Calculated properties

| formula | space group | case | theory | transition level above valence band (0/-2) [eV] | transition level below conduction band (0/-2) [eV] |
|---|---|---|---|---|---|
| calcium dioxide | No. 15 | V_{O} defect | HSE06 hybrid DFT | 2.51 | 2.66 |